Task: estimate the r2SCAN result for AgCu₇ (Fmmm, no. 69).
Answer: Vzz at the Ag nucleus -0.65 ×10²¹ V/m² and (Vxx − Vyy)/Vzz at the Ag site 0.07

Task: estimate the r2SCAN result for Ir₃Rh₃Nb₂ (Pmmm, no. 47).
Answer: Vzz at the Nb nucleus 1.11 ×10²¹ V/m², (Vxx − Vyy)/Vzz at the Nb site 0.98, abs(CQ) for Nb 8.57 MHz and highest Nb NQR frequency 1.31 MHz

Task: estimate the r2SCAN result for Pd2AgTl (P4/mmm).
Answer: Vzz at the Pd nucleus -5.50 ×10²¹ V/m², (Vxx − Vyy)/Vzz at the Pd site 0.43, abs(CQ) for Pd 87.8 MHz, highest Pd NQR frequency 25.5 MHz, Vzz at the Ag nucleus -5.51 ×10²¹ V/m² and (Vxx − Vyy)/Vzz at the Ag site 0.00

Task: estimate the r2SCAN result for KAlF₄ (potassium tetrafluoroaluminate) (P4/mbm, no. 127).
Answer: Vzz at the K nucleus 0.46 ×10²¹ V/m², (Vxx − Vyy)/Vzz at the K site 0.14, abs(CQ) for K 0.670 MHz, highest K NQR frequency 0.336 MHz, Vzz at the Al nucleus -2.31 ×10²¹ V/m² and (Vxx − Vyy)/Vzz at the Al site 0.00